Simulation summary

Ti₃In [No. 123] was studied in PET-OMAD-S (machine-learned potential) (remark: doubtful: it relaxed to a cell whose proportions differ from the given one's by over 8%), where its unit cell volume (4 atoms) equals 70.54 Å³.

Within r²SCAN, Ca₂CeO₄ [No. 55] is found to have a cell volume V of 202.6 Å³, a number of formula units Z of 2 and a volume per atom of 14.47 Å³.

ZnIn6SiN8 [P-42m] was studied in PET-MAD-S 1.6 (machine-learned potential), where its volume of the conventional unit cell (16 atoms) equals 226.1 Å³.

In₃As₂Sb [No. 119] was studied in r²SCAN, where its conventional cell volume equals 368.3 Å³ and its number of atoms in the cell equals 12.